With r²SCAN, we obtain for Fe3Rh (Fm-3m, No. 225) an energy above hull of 23 meV/atom, a cohesive energy of 5.00 eV/atom, a states at Fermi level of 0.28 per eV per atom, an unenhanced Sommerfeld coefficient of 2.68 mJ/(mol K²) and a density of 8.92 g/cm³.
Calculations on Ba8Sn2P (C2/m, No. 12) with r²SCAN yield an energy above hull of 65 meV/atom, a cohesive energy of 3.02 eV/atom, a states at Fermi level of 0.39 per eV per atom, an unenhanced Sommerfeld coefficient of 10.1 mJ/(mol K²), a density of 4.65 g/cm³ and a formation energy with spin-orbit coupling of -0.639 eV/atom.
With r²SCAN, we obtain for Sc3RuCu2 (P4/mmm) an energy above hull of 0.0 meV/atom, a cohesive energy of 4.78 eV/atom, a states at Fermi level of 0.60 per eV per atom, an unenhanced Sommerfeld coefficient of 8.52 mJ/(mol K²) and a density of 5.99 g/cm³.
With r²SCAN, we obtain for CaMg6Ag4 (P-6m2, No. 187) an energy above hull of 43 meV/atom, a cohesive energy of 2.32 eV/atom, a states at Fermi level of 0.43 per eV per atom, an unenhanced Sommerfeld coefficient of 11.1 mJ/(mol K²) and a density of 4.33 g/cm³.
Calculations on CoPt12In3 (P4/mmm, No. 123) with r²SCAN yield an energy above hull of 8 meV/atom, a cohesive energy of 5.36 eV/atom, a states at Fermi level of 0.79 per eV per atom, an unenhanced Sommerfeld coefficient of 29.8 mJ/(mol K²), a density of 18.08 g/cm³ and a formation energy with spin-orbit coupling of -0.319 eV/atom.
Calculations on MgWPd6 (P4/mmm, No. 123) with r²SCAN yield an energy above hull of 0.0 meV/atom, a cohesive energy of 4.59 eV/atom, a states at Fermi level of 0.21 per eV per atom, an unenhanced Sommerfeld coefficient of 3.92 mJ/(mol K²), a density of 11.78 g/cm³ and a formation energy with spin-orbit coupling of -0.298 eV/atom.
With r2SCAN+U, we obtain for LaCu3Rh4O12 (Im-3, No. 204) an energy above hull of 8 meV/atom, a states at Fermi level of 0.15 per eV per atom, an unenhanced Sommerfeld coefficient of 7.2 mJ/(mol K²) and a density of 7.39 g/cm³.
Calculations on Ti2SnN (P63/mmc) with r²SCAN yield an energy above hull of 9 meV/atom, a cohesive energy of 5.51 eV/atom, a states at Fermi level of 0.72 per eV per atom, an unenhanced Sommerfeld coefficient of 6.76 mJ/(mol K²), a density of 6.55 g/cm³ and a formation energy with spin-orbit coupling of -1.160 eV/atom.
Calculations on CeRh2Si2 (I4/mmm, No. 139) with r²SCAN yield an energy above hull of 0.0 meV/atom, a cohesive energy of 5.96 eV/atom, a states at Fermi level of 0.66 per eV per atom, an unenhanced Sommerfeld coefficient of 7.80 mJ/(mol K²) and a density of 7.91 g/cm³. When it is measured, the Sommerfeld coefficient is 23 mJ/(mol K²).
Calculations on Ca8Ag2Si (Cm, No. 8) with r²SCAN yield an energy above hull of 100 meV/atom, a cohesive energy of 2.64 eV/atom, a states at Fermi level of 0.63 per eV per atom, an unenhanced Sommerfeld coefficient of 16.4 mJ/(mol K²) and a density of 2.53 g/cm³.
With r²SCAN, we obtain for Y2Pd4Pt2B (I4/mmm, No. 139) an energy above hull of 0.0 meV/atom, a cohesive energy of 5.64 eV/atom, a states at Fermi level of 0.49 per eV per atom, an unenhanced Sommerfeld coefficient of 10.44 mJ/(mol K²), a density of 11.42 g/cm³ and a formation energy with spin-orbit coupling of -0.936 eV/atom.
With r²SCAN, we obtain for La2Rh3Ga (R-3m) an energy above hull of 0.0 meV/atom, a cohesive energy of 5.37 eV/atom, a states at Fermi level of 0.38 per eV per atom, an unenhanced Sommerfeld coefficient of 5.40 mJ/(mol K²) and a density of 9.53 g/cm³.
With r²SCAN, we obtain for Mg8Cu (I4/mmm, No. 139) an energy above hull of 69 meV/atom, a cohesive energy of 1.92 eV/atom, a states at Fermi level of 0.39 per eV per atom, an unenhanced Sommerfeld coefficient of 8.37 mJ/(mol K²) and a density of 2.30 g/cm³.
Calculations on IrPdGe2 (P2_1/m, No. 11) with r²SCAN yield an energy above hull of 0.0 meV/atom, a cohesive energy of 5.16 eV/atom, a states at Fermi level of 0.21 per eV per atom, an unenhanced Sommerfeld coefficient of 1.96 mJ/(mol K²), a density of 11.59 g/cm³ and a formation energy with spin-orbit coupling of -0.401 eV/atom.
Calculations on CoPd2Se4 (Imma) with r²SCAN yield an energy above hull of 20 meV/atom, a cohesive energy of 3.64 eV/atom, a states at Fermi level of 0.41 per eV per atom, an unenhanced Sommerfeld coefficient of 6.72 mJ/(mol K²) and a density of 7.15 g/cm³.
Calculations on TiNb2B2 (P4/mbm, No. 127) with r²SCAN yield an energy above hull of 0.0 meV/atom, a cohesive energy of 6.71 eV/atom, a states at Fermi level of 0.64 per eV per atom, an unenhanced Sommerfeld coefficient of 7.55 mJ/(mol K²) and a density of 6.90 g/cm³.
With r²SCAN, we obtain for CaLaMg14 (P-6m2, No. 187) an energy above hull of 100 meV/atom, a cohesive energy of 1.85 eV/atom, a states at Fermi level of 0.41 per eV per atom, an unenhanced Sommerfeld coefficient of 15.5 mJ/(mol K²) and a density of 2.14 g/cm³.
With r²SCAN, we obtain for Ti5WIn2 (I4/mmm, No. 139) an energy above hull of 14 meV/atom, a cohesive energy of 4.72 eV/atom, a states at Fermi level of 0.56 per eV per atom, an unenhanced Sommerfeld coefficient of 10.48 mJ/(mol K²), a density of 7.63 g/cm³ and a formation energy with spin-orbit coupling of -0.190 eV/atom.
Calculations on Hf2TiNbO (P4/mmm, No. 123) with r²SCAN yield an energy above hull of 93 meV/atom, a cohesive energy of 6.45 eV/atom, a states at Fermi level of 0.73 per eV per atom, an unenhanced Sommerfeld coefficient of 8.65 mJ/(mol K²), a density of 10.37 g/cm³ and a formation energy with spin-orbit coupling of -1.114 eV/atom.
Calculations on Ba6AgGa2 (Immm, No. 71) with r²SCAN yield an energy above hull of 57 meV/atom, a cohesive energy of 2.53 eV/atom, a states at Fermi level of 0.81 per eV per atom, an unenhanced Sommerfeld coefficient of 17.28 mJ/(mol K²) and a density of 4.52 g/cm³.
Calculations on VCrFeGe (F-43m, No. 216) with r²SCAN yield an energy above hull of 146 meV/atom, a cohesive energy of 4.23 eV/atom, a states at Fermi level of 0.50 per eV per atom, an unenhanced Sommerfeld coefficient of 4.76 mJ/(mol K²) and a density of 8.03 g/cm³.
Calculations on Mn2Pd3Au3 (Immm) with r²SCAN yield an energy above hull of 98 meV/atom, a cohesive energy of 3.93 eV/atom, a states at Fermi level of 0.25 per eV per atom, an unenhanced Sommerfeld coefficient of 4.64 mJ/(mol K²), a density of 13.24 g/cm³ and a formation energy with spin-orbit coupling of -0.305 eV/atom.
Calculations on FePd5 (Cmmm) with r²SCAN yield an energy above hull of 0.0 meV/atom, a cohesive energy of 4.33 eV/atom, a states at Fermi level of 0.69 per eV per atom, an unenhanced Sommerfeld coefficient of 9.78 mJ/(mol K²) and a density of 11.16 g/cm³.
Calculations on BaMg4Al (Pmma, No. 51) with r²SCAN yield an energy above hull of 53 meV/atom, a cohesive energy of 2.15 eV/atom, a states at Fermi level of 0.37 per eV per atom, an unenhanced Sommerfeld coefficient of 5.16 mJ/(mol K²) and a density of 2.58 g/cm³.